[r2SCAN+U] rhombohedral PdNi3O6 in R3: valence band effective density of states Nv at 300 K = 1.2e+20 cm^-3, valence-band separation Ev1 − Ev2 within the VBM spin channel = 0.26 eV, energy separation between the spin-up and spin-down valence-band maxima = 0.76 eV
[r2SCAN+rVV10] delafossite CeKS2: valence band effective density of states Nv at 300 K = 2.4e+21 cm^-3, valence-band separation Ev1 − Ev2 within the VBM spin channel = 2.14 eV, energy separation between the spin-up and spin-down valence-band maxima = 2.09 eV